{"compound": "BaO6TiW", "space_group": "P312", "method": "HSE", "remark": "doubtful", "CBM effective mass [m0]": 2.24}
{"compound": "In3IrNa3O8", "space_group": "R-3m", "method": "r²SCAN", "Js [T]": 0.060}
{"compound": "MgO16P4Sn2Sr2Zn2", "space_group": "P1", "method": "r²SCAN", "convex hull distance ΔE_hull [meV/atom]": 112, "cohesive energy per atom [eV atom⁻¹]": 5.11, "ρ [g/cm³]": 3.93, "ΔEf with SOC [eV atom⁻¹]": -2.380}
{"compound": "C2CrHf4N3", "space_group": "I4mm", "method": "HSEsol", "remark": "not the ground state", "calculated energy gap [eV]": 0.00}
{"compound": "IrSe4Ta", "space_group": "Cm", "method": "r²SCAN+rVV10", "mean Bader basin volume V_Bader of Ir [Å^3]": 16.7, "mean Bader basin volume V_Bader of Ta [Å^3]": 12.7, "mean Bader basin volume V_Bader of Se [Å^3]": 25.7}
{"compound": "monoclinic Ca3O5Si", "space_group": "Cm", "method": "r²SCAN", "Si 3p electron count per atom (filled states)": 0.9, "band center ε_3p − E_VBM of occupied Si states [eV]": -3.98, "O 2p electron count per atom (filled states)": 5.3, "band center ε_2p − E_VBM of occupied O states [eV]": -2.08}
{"compound": "fluorite-type PtSn2", "system": "+2% isotropic strain within the (111) plane", "method": "optB86b-vdW", "frequency of the lowest Γ-point optical mode (negative values denote imaginary frequencies) [cm^-1]": 114.0}
{"compound": "Br6Ca2Ge", "space_group": "P-31m", "method": "HSE", "calculated smallest direct gap [eV]": 4.23, "calculated E_gap with SO coupling [eV]": 4.20}